With DFT (r2SCAN), we obtain for AlInGa10P8As4 (Cm) a mixing energy relative to InGa5P4As2 and AlGa5P4As2 in the P3m1 structure of -1.871 meV/atom.